When Nb3SiC3 (P63/mmc) is calculated with DFT-PBEsol, the net spin moment is 0.00 μ_B/atom. We ran DFT (r2SCAN) on Rh2ThB2C (I4/mmm) and found that its Th 6d electron count per atom (filled states) is 2.3, its thorium 6d band centre (filled states only, Fermi level at zero) is -3.52 eV, its Th 5f electron count per atom (filled states) is 0.6, its thorium 5f band centre (filled states only, Fermi level at zero) is -2.28 eV, its Rh 4d electron count per atom (filled states) is 8.2 and its rhodium 4d band centre (filled states only, Fermi level at zero) is -3.05 eV. We ran isotropic Eliashberg theory in r2SCAN on Mo4BP3 (P63/mmc) (spin-orbit: if heavy) and found that its Tc from the isotropic Eliashberg equations using r2SCAN with any SOC correction applied is 3.6 K. When Sn2La6CN (Fm-3m) is calculated with DFT (r2SCAN), the unscreened free-carrier plasma energy ħω_p is 3.65 eV, the energy of the lowest-lying plasmon is 11.57 eV, the solar absorptance αs (opaque) is 53 %, the T_lum (film thickness 10 nm) is 30 % and the average interband dielectric loss factor ε″ over the 800–2500 nm band is 17.